rhombohedral V14Cd3C7 [R3m, rhombohedral] by r2SCAN → crystal elongation from the Wulff construction 1, flatness of the minimum-surface-energy crystal shape 7.53, area fraction of the dominant facet family in the Wulff shape 80 %, mean surface energy of the equilibrium morphology 0.77 J/m^2, formation energy E_f of 5 nm NPs -0.329 eV/atom, particle sphericity from the Wulff construction 0.50
tetragonal MgHf4N5 [I4/m, tetragonal] by r2SCAN → crystal elongation from the Wulff construction 1.02, flatness of the minimum-surface-energy crystal shape 1, mean surface energy of the equilibrium morphology 1.678 J/m^2, formation energy E_f of 5 nm NPs -1.652 eV/atom, particle sphericity from the Wulff construction 0.81
monoclinic cadmium tetraphosphide [P21/c, monoclinic] by r²SCAN+rVV10 → crystal elongation from the Wulff construction 1.04, flatness of the minimum-surface-energy crystal shape 1.3, area fraction of the dominant facet family in the Wulff shape 21 %, mean surface energy of the equilibrium morphology 0.78 J/m^2, formation energy E_f of 5 nm NPs -0.009 eV/atom, particle sphericity from the Wulff construction 0.94
Co8Al [I4/mmm] by r2SCAN → crystal elongation from the Wulff construction 1.03, flatness of the minimum-surface-energy crystal shape 1, area fraction of the dominant facet family in the Wulff shape 43 %, mean surface energy of the equilibrium morphology 2.332 J/m^2, formation energy E_f of 5 nm NPs 0.134 eV/atom, particle sphericity from the Wulff construction 0.95
BaAl2Ge2 [Pnma] by r²SCAN+rVV10 → crystal elongation from the Wulff construction 1.03, flatness of the minimum-surface-energy crystal shape 1.07, area fraction of the dominant facet family in the Wulff shape 23 %, mean surface energy of the equilibrium morphology 0.95 J/m^2, formation energy E_f of 5 nm NPs -0.327 eV/atom, particle sphericity from the Wulff construction 0.95
tetragonal SrHg2In2 [I4/mmm, tetragonal] by r²SCAN+rVV10 → crystal elongation from the Wulff construction 1.16, flatness of the minimum-surface-energy crystal shape 1, mean surface energy of the equilibrium morphology 0.73 J/m^2, formation energy E_f of 5 nm NPs -0.280 eV/atom, particle sphericity from the Wulff construction 0.93, proportion of the equilibrium crystal habit covered by {001} faces 1.1 %
cubic Ca3Ru4Ge4 [I-43m, cubic] by r2SCAN → crystal elongation from the Wulff construction 1, flatness of the minimum-surface-energy crystal shape 1, mean surface energy of the equilibrium morphology 1.41 J/m^2, formation energy E_f of 5 nm NPs -0.345 eV/atom, particle sphericity from the Wulff construction 0.98, proportion of the equilibrium crystal habit covered by {100} faces 0.0 %